CaMnSbO6 (#163), evaluated at temperature T = 300 K by r2SCAN+U (remark: metallic, and in good metals electrons carry most of the heat; the lattice part leaves out scattering by electrons, so may be too high) → lattice thermal conductivity within one 100 nm grain (a) 4.4 W/(m K), lattice thermal conductivity within one 100 nm grain (b) 4.4 W/(m K), lattice thermal conductivity within one 100 nm grain (c) 1.9 W/(m K)
(111) NbFe4Ru surface (#216), outermost layer Ru, subsurface Fe by DFT (r2SCAN) → work function 4.68 eV
Nb3Co8Pt (P3m1) by r2SCAN with spin–orbit coupling → orbital moments (spins along a, Pt) 0.036 μB
Zr3Cu4Zn4 (#12) by DFT (r2SCAN) → absorption of a small sphere in water (400 to 700 nm) 18 μm²/μm³, absorption of a small sphere in water (700 to 1350 nm) 6.0 μm²/μm³
2H-WS2 (P63/mmc), carriers: both by a thermal average over PBEsol's bands (fitted to HSE06's) → holes' conductivity mass on HSE06's bands 0.639 mₑ
LiCuRuF6 (#7) by DFT (r2SCAN) → electron density of states mass 8.3 m_e, effective density of conduction states at 300 K 6e+20 per cm³, distance to the next conduction band of its spin 0.00 eV, distance to the conduction bottom of the other spin 1.79 eV, hole mass 8.0 m_e, hole density of states mass 4.4 m_e
YPd3Au4 (C2/m), neutral Y interstitial, 32-atom cell, from the pure elements by rMS-RPBEl (remark: doubtful: it includes the strain energy of another functional's geometry) → formation energy -1.77 eV
LaIn(AsO4)2 (I-4) by DFT (r2SCAN) → highest phonon frequency 868 cm-1, highest longitudinal phonon frequency at gamma 868 cm-1, mean phonon frequency 380 cm-1, Debye temperature of the mean phonon frequency 729 K, widest phonon gap 183 cm-1, zero point energy 70.7 meV/atom
NbRu7 (Fm-3m) by DFT (PBEsol) (remark: doubtful) → density of states within about 0.2 eV of the Fermi level 0.921 states/eV per atom
Co2HfSi2 (#139), +1.5% (100) biaxial strain by DFT (PBEsol) → volume 13.2 Å³ per atom
MnFe5 (#216), double counting: fixed, bands: r2scan, kelvin: 600 by r2SCAN+DMFT at 600 K with a fixed double counting, paramagnetic → paramagnet's gap by DMFT 0.0 eV, paramagnet's largest lasting local moment along one axis by DMFT 2.68 μB, largest instantaneous local moment along one axis by DMFT 3.16 μB
Hf4CAs2N (P-3m1) by DFT (r2SCAN) → formation energy -1.26 eV per atom
La4Bi3Te (P2/c), -1% biaxial strain in the (100) plane by hybrid DFT (HSE06) → density of states within about 0.4 eV of the Fermi level 0.273 states/eV per atom, energy relative to the unstrained cell 1.808 meV/atom, mean in-plane stress, positive in tension -0.816 GPa
LaCuO2 (#194) by DFT (r2SCAN) → mean on site force constant (La) 176 N/m, mean on site force constant (Cu) 194 N/m, mean on site force constant (O) 170 N/m
copper dialuminide (#62) by DFT (r2SCAN) → absorption of a small sphere in water (400 to 700 nm) 7.2 μm²/μm³, absorption of a small sphere in water (700 to 1350 nm) 2.5 μm²/μm³
MgZn11Al (C2/m) by DFT (r2SCAN) → unscreened plasma energy of free electrons 6.53 eV, least unscreened plasma energy over polarisations 6.11 eV, lowest plasmon 12.23 eV, plasmonic quality −ε1/ε2 at 633 nm 1.1, sunlight absorbed by an opaque piece 18 %, daylight through a 10 nm film 10 %
SrPd2SiSb (I4mm) by MS1 → formation energy -0.75 eV per atom
AcPdTeO6 (#163) by DFT (r2SCAN) → electron mass (in the ab plane) 3.2 m_e, electron mass (along c) 7.1 m_e
tetragonal PrSF (001)/tetragonal CuInSe2 (110) stack by r2SCAN+rVV10 → work of separation 0.676 J/m², shortest distance across 2.27 Å, interface dipole -0.259 eV
Li4AgCl5 (#166) by PBEsol+D3 → hole mass (harmonic mean over directions) 2.463 m_e
HfZr3Sb4 (R3) by DFT (r2SCAN) → electrons per atom (filled shells, Sb 5p) 3.5, band centre from the Fermi level (filled shells, Sb 5p) -3.32 eV
Ba8MgIn2 (#71) by DFT (r2SCAN) → mean spins within spheres (Mg) 0.13 μB, mean spins within spheres (In) 0.13 μB
Bi10Se3 (#166) by rev-vdW-DF2 → density 9.00 g/cm³, states at Fermi level 0.11 per eV per atom
MnP-type palladium monogermanide (#62) by DFT (r2SCAN) → rms displacement along one axis at 298 K (Pd) 0.080 Å, rms displacement along one axis at 298 K (Ge) 0.079 Å